Within r²SCAN, La₆TcO₁₂ in R-3, rhombohedral is found to have a volume of the unit cell (hexagonal axes) of 910.3 Å³ and a number of formula units Z of 3. NbCoGe in Pnma, orthorhombic was studied in r²SCAN, where its volume of the unit cell equals 167.0 Å³ and its number of formula units Z equals 4. BaY₂O₄ in Fd-3m, cubic was studied in LAK, where its volume of the unit cell (Z = 8) equals 1013 Å³ and its volume per atom equals 18.09 Å³. Fe₅PdPt₆ in Cmmm, orthorhombic was studied in r²SCAN, where its volume of the unit cell equals 340.3 Å³ and its number of formula units Z equals 2. Ga₇N₃As₄ in R3m, rhombohedral was studied in PET-OMAD-S (machine-learned potential), where its volume of the unit cell (hexagonal axes, Z = 3) equals 733.0 Å³. Within r²SCAN, Ag₃O₄ in P2₁/c, monoclinic is found to have a volume of the unit cell (Z = 2) of 182.8 Å³. Within DFT-LDA, cubic BaTiO₃ in Pm-3m, cubic is found to have a volume of the unit cell of 61.25 Å³ and a number of formula units Z of 1. Within DFT-LDA, SrIn₄AgPd₂ in Immm, orthorhombic is found to have a volume of the unit cell (Z = 2) of 339.0 Å³. Within GGA-PBEsol, FeNi₂ZnN in P4/mmm, tetragonal is found to have a volume of the unit cell of 51.02 Å³ and a number of atoms in the cell of 5. Within r²SCAN, Mn₂₂IrB₆ in Fm-3m, cubic is found to have a volume of the unit cell of 1315 Å³, a number of atoms in the cell of 116 and a volume per atom of 11.34 Å³. Within GGA-PBEsol, β-HgS in F-43m is found to have a volume of the unit cell of 204.3 Å³ and a number of formula units Z of 4. Within PET-OMAD-S (machine-learned potential), WN in I4/mmm is found to have a volume of the unit cell (8 atoms) of 92.34 Å³. Zr₃Pt₂Ni in P2₁/m, monoclinic was studied in HSE, where its volume of the unit cell equals 218.3 Å³, its number of atoms in the cell equals 12 and its volume per atom equals 18.19 Å³. MoRu₃Ge₃Si in R3, rhombohedral was studied in r²SCAN, where its volume of the unit cell (hexagonal axes, Z = 3) equals 341.3 Å³. NbZr3C2N2 in Cmmm was studied in HSE, where its volume of the unit cell (Z = 2) equals 190.4 Å³. Within TM, AuNbN₂ in R-3m, rhombohedral is found to have a volume of the unit cell (hexagonal axes) of 158.8 Å³ and a number of formula units Z of 3. Mg5CdZn4Sn2 in I4/mmm was studied in r²SCAN, where its volume of the unit cell equals 469.3 Å³ and its number of formula units Z equals 2. CdTeMoO6 in P-421m was studied in PBE+D3(BJ), where its volume of the unit cell (18 atoms) equals 253.0 Å³ and its volume per atom equals 14.06 Å³. PtIr₂PdGe₂Si₂ in Pm, monoclinic was studied in PW91, where its volume of the unit cell equals 125.9 Å³ and its number of formula units Z equals 1. Within PET-OMat-S (machine-learned potential), GaAl₂BAs₄ in Pmm2, orthorhombic is found to have a volume of the unit cell of 167.8 Å³ and a number of formula units Z of 1. WCu2Co in R-3m was studied in r²SCAN, where its volume of the unit cell (hexagonal axes, 12 atoms) equals 155.3 Å³ and its volume per atom equals 12.94 Å³. Ti₂Co₄Al₃ in P-3m1, trigonal was studied in r²SCAN, where its volume of the unit cell equals 115.1 Å³ and its number of formula units Z equals 1. Within r²SCAN, Hf₂ZrN₄ in Cmcm, orthorhombic is found to have a volume of the unit cell (28 atoms) of 335.4 Å³. Within GGA-PBEsol, Ti₂Cu₃Ga in P2/m, monoclinic (remark: doubtful: it relaxed to a cell whose proportions differ from the given one's by over 8%) is found to have a volume of the unit cell (6 atoms) of 81.73 Å³ and a volume per atom of 13.62 Å³. Ca₂AuAl₇ in P4mm, tetragonal was studied in HSE, where its volume of the unit cell equals 205.5 Å³, its number of atoms in the cell equals 10 and its volume per atom equals 20.55 Å³. ZnGeSb in P-3m1, trigonal was studied in HSE12s+SOC, where its volume of the unit cell (Z = 2) equals 165.2 Å³. AlBN₂ in Pmmn, orthorhombic was studied in rev-vdW-DF2, where its volume of the unit cell (Z = 2) equals 75.89 Å³ and its volume per atom equals 9.486 Å³. Within CHGNet 0.3.0 (machine-learned potential), YBaCuCrO₅ in P4mm, tetragonal is found to have a volume of the unit cell of 119.1 Å³ and a number of formula units Z of 1. Ba₃Bi₂ThO₉ in P-3m1, trigonal was studied in r²SCAN, where its volume of the unit cell (15 atoms) equals 262.0 Å³ and its volume per atom equals 17.47 Å³. InSb₃N₂As₂ in P3m1, trigonal was studied in HSE12 (remark: doubtful: it relaxed to a cell whose proportions differ from the given one's by over 8%), where its volume of the unit cell equals 227.0 Å³, its number of formula units Z equals 1 and its volume per atom equals 28.38 Å³. Within MS2, SrB₄O₇ in Pmn2₁, orthorhombic is found to have a volume of the unit cell of 200.2 Å³ and a number of atoms in the cell of 24. Within r²SCAN, Sr₃MoO₆ in P2₁/c, monoclinic is found to have a volume of the unit cell of 567.6 Å³ and a number of atoms in the cell of 40.